Compound, Symmetry, Functional, Result
LuCr(BO3)2, R-3, r2SCAN+U, calculated bandgap 3.4 eV
Rb2GeF6, P-3m1, PBE0, net magnetic moment μ 0.0 μ_B/atom